Calculated properties

1. intermetallic LaPdGa$_{2}$Al [I$\bar{4}$m2, #119]: DFT-r2SCAN reflectance at 450 nm 50 %, reflectance at 550 nm 49 %, reflectance at 633 nm 50 %, reflectance at 650 nm 50 %
2. sodium magnesium zinc selenide (Na$_{2}$MgZn$_{2}$Se$_{4}$) [C2/m, #12]: DFT-r2SCAN m$_{e}$* (DOS) 0.21 m_0, effective density of states in the conduction band at 300 K 2.4e+18 cm^-3, energy separation to the next conduction band 0.62 eV, effective mass of holes 0.82 m_0, hole density-of-states effective mass 3.3 m_0, valence band effective density of states N$_{v}$ at 300 K 1.5e+20 cm^-3
3. intermetallic YZrGa$_{3}$ [Immm, #71]: DFT-r2SCAN shear modulus μ 62 GPa, Young's modulus 152 GPa
4. Sb$_{2}$AsP [Pm, #6]: r2SCAN+rVV10 average net Bader charge per Sb atom 0.55 e, average net Bader charge per As atom -0.45 e, average net Bader charge per P atom -0.65 e
5. thallium lanthanum yttrium sulfide (Tl$_{2}$LaYS$_{4}$) [P2/m, #10]: DFT-HSE06 computed band gap 2.23 eV
6. amorphous In67Mg19W14 oxide: r2SCAN+rVV10 (remark: a learned potential made the glass) harmonic heat capacity at 100 K 0.168 J g⁻¹ K⁻¹, harmonic heat capacity at 150 K 0.245 J g⁻¹ K⁻¹, harmonic heat capacity at 200 K 0.305 J g⁻¹ K⁻¹, harmonic heat capacity at 250 K 0.348 J g⁻¹ K⁻¹, harmonic heat capacity at 300 K 0.379 J g⁻¹ K⁻¹, harmonic heat capacity at 400 K 0.419 J g⁻¹ K⁻¹
7. barium platinum germanide (BaPt$_{3}$Ge) [I4mm, #107], in the unit cell of BaAu$_{3}$Ge: optB88-vdW D(E) averaged from about 0.2 eV below to about 0.2 eV above E$_{F}$ 0.632 states/eV per atom
8. SrCaAuAl [Amm2]: DFT-r2SCAN electric field gradient (EFG) V$_{zz}$ at strontium nuclei -2.56 ×10²¹ V/m², EFG asymmetry parameter η at the Sr site 0.65, Sr NQCC (absolute value) 18.9 MHz, frequency of the uppermost Sr NQR line 3.04 MHz, electric field gradient (EFG) V$_{zz}$ at calcium nuclei 1.16 ×10²¹ V/m², EFG asymmetry parameter η at the Ca site 0.61
9. intermetallic Ni$_{6}$RuPt [P4/mmm, #123]: DFT-r2SCAN average volume per atom 11.8 Å³ per atom
10. 4H-SiC [P63mc], V on C's site, site 2a at 0 0 0.19: r2SCAN with HSE06 band edges (2+/+) defect level above the top of the valence band 1.33 eV, (2+/+) defect level below the bottom of the conduction band 1.81 eV, (+/0) defect level above the top of the valence band 1.92 eV, (+/0) defect level below the bottom of the conduction band 1.22 eV [experiment: SiC (4H, P63mc): defect level above the valence band 1.4 eV (for V, donor), defect level below the conduction band 1.42 eV (for V, donor, Hall effect)]
11. Sr$_{3}$BN$_{3}$ [P4/mmm, #123], B antisite on the N site, Wyckoff position 2g (0, 0, 0.34): r2SCAN with HSE06 band edges (remark: further charges may be stable) (-/2-) defect level above the top of the valence band 0.84 eV, (-/2-) defect level below the bottom of the conduction band 0.48 eV
12. cesium difluorophosphate [Pnma, #62], hole carriers: HSE06 with spin–orbit coupling (remark: The holes are so heavy that they may hop rather than move in bands, which the calculation assumes) 600 K Seebeck coefficient when doped to 1e+18 carriers per cubic centimeter 830 μV/K, 600 K Seebeck coefficient when doped to 1e+19 carriers per cubic centimeter 632 μV/K, 600 K Seebeck coefficient when doped to 1e+20 carriers per cubic centimeter 433 μV/K, 600 K Seebeck coefficient when doped to 1e+21 carriers per cubic centimeter 232 μV/K
13. ruthenium copper silicide (Ru$_{2}$Cu$_{4}$Si) [R$\bar{3}$m, #166]: DFT-r2SCAN calculated density 9.17 g/cm3, energy above the lowest-energy combination of other phases 199 meV atom⁻¹, E$_{coh}$ per atom 4.68 eV/atom, N(E$_{F}$) 0.54 per eV per atom
14. KMnSbI$_{6}$ (11$\bar{2}$0) [P312, #149], slab thickness = 7.6 Å: r2SCAN+rVV10 (remark: doubtful: the result may have an error that comes from the set-up or the analysis) largest single-site spin moment (m$_{max}$) 4.533 Bohr magnetons
15. cadmium beryllium sulfide (Cd$_{3}$BeS$_{4}$) [P$\bar{4}$3m, #215], S antisite on the Cd site, at the allowed chemical potentials that minimize its formation energy: r2SCAN with HSE06 band edges (remark: further charges may be stable) defect formation enthalpy with the Fermi energy at midgap 1.72 eV
16. intermetallic LiMg$_{3}$Ga$_{3}$ (114) [Cmcm, #63]: DFT-r2SCAN γ$_{surf}$ 0.66 J m⁻²